Simulation summary

tetragonal PtMn intermetallic (space group P4/mmm, #123), (100) in-plane biaxial strain of +1% | MS-PBEl (remark: doubtful: the run may have ended in a false, metastable or unconverged electronic or spin state) | D(E) averaged from about 0.4 eV below to about 0.4 eV above E<sub>F</sub>: 0.428 states/eV per atom
monoclinic gallium vanadium oxide GaVO<sub>4</sub> (space group P2/c, #13) | r²SCAN | strong-absorption onset (α = 10 μm⁻¹): 2.397 eV | reflectance at 589 nm: 28.68 % | real part of the complex refractive index at 589 nm: 3.301 | extinction coefficient k at 589 nm: 0.130 | real part of the complex refractive index at 193 nm: 2.137 | extinction coefficient k at 193 nm: 1.263